formula & symmetry & functional & remark & formation energy [eV per atom] & measured \\
\hline
TlAsSe2 & P21/c & RPBE & it relaxed far from the starting structure & -0.25 & - \\
Mg2TiO4 & P4122 & vdW-DF & doubtful: it includes the strain energy of another functional's geometry & -3.10 & Mg2TiO4 (Fd-3m): formation enthalpy = -2163.3 kJ/mol (298 K) \\